With DFT-r2SCAN, we obtain for SrZrSi2O7 in C2 (at 600 K) a frequency below which heat is carried in 100 nm grains (50%) of 112 cm-1 and a frequency below which heat is carried in 100 nm grains (90%) of 476 cm-1. With DFT-r2SCAN, we obtain for KSi2N3 in Cmc21 (at 600 K) a frequency below which heat is carried in 100 nm grains (50%) of 172 cm-1 and a frequency below which heat is carried in 100 nm grains (90%) of 533 cm-1. Calculations on calcium metagermanate wollastonite in P-1, no. 2 (at 300 K) with DFT-r2SCAN yield a frequency below which heat is carried in 100 nm grains (50%) of 56 cm-1 and a frequency below which heat is carried in 100 nm grains (90%) of 202 cm-1. Calculations on intermetallic CsGa<sub>3</sub> in I-4m2, no. 119 (at 600 K) with DFT-r2SCAN yield a frequency below which heat is carried in 100 nm grains (50%) of 39 cm-1 and a frequency below which heat is carried in 100 nm grains (90%) of 88 cm-1. With DFT-r2SCAN, we obtain for Ca2ZrTiO6 in P21/c (at 300 K) a frequency below which heat is carried in 100 nm grains (50%) of 100 cm-1 and a frequency below which heat is carried in 100 nm grains (90%) of 297 cm-1. With DFT-r2SCAN, we obtain for Mn<sub>2</sub>CrVSe<sub>6</sub> (manganese chromium vanadium selenide) in R3, no. 146 (at 300 K) a frequency below which heat is carried in 100 nm grains (50%) of 61 cm-1 and a frequency below which heat is carried in 100 nm grains (90%) of 132 cm-1. Calculations on zinc tantalate (ZnTa<sub>2</sub>O<sub>6</sub>) in P321, no. 150 (at 600 K) with DFT-r2SCAN yield a frequency below which heat is carried in 100 nm grains (50%) of 58 cm-1 and a frequency below which heat is carried in 100 nm grains (90%) of 248 cm-1. With r²SCAN+U, we obtain for TaVO4 in P2/c (at 300 K) a frequency below which heat is carried in 100 nm grains (50%) of 99 cm-1 and a frequency below which heat is carried in 100 nm grains (90%) of 312 cm-1. Calculations on In(TeO<sub>3</sub>)Cl in P2<sub>1</sub>/c, no. 14 (at 300 K) with r²SCAN+rVV10 yield a frequency below which heat is carried in 100 nm grains (50%) of 48 cm-1 and a frequency below which heat is carried in 100 nm grains (90%) of 178 cm-1. With DFT-r2SCAN, we obtain for Ba<sub>4</sub>InTaO<sub>8</sub> (barium indium tantalum oxide) in Cmmm, no. 65 (at 600 K) a frequency below which heat is carried in 100 nm grains (50%) of 60 cm-1 and a frequency below which heat is carried in 100 nm grains (90%) of 339 cm-1. With r²SCAN+U, we obtain for CaFe3O5 in Cmcm (at 600 K) a frequency below which heat is carried in 100 nm grains (50%) of 100 cm-1 and a frequency below which heat is carried in 100 nm grains (90%) of 320 cm-1. Calculations on PdGeO<sub>4</sub> in C2/m, no. 12 (at 600 K) with r²SCAN+rVV10 yield a frequency below which heat is carried in 100 nm grains (50%) of 124 cm-1 and a frequency below which heat is carried in 100 nm grains (90%) of 287 cm-1.